1. RuPd15B8 [Cm]: r²SCAN magnetic moment 0.00 Bohr magnetons per atom
2. Li2Nb(PO4)2 [Pnnm]: r²SCAN magnetic moment 0.00 Bohr magnetons per atom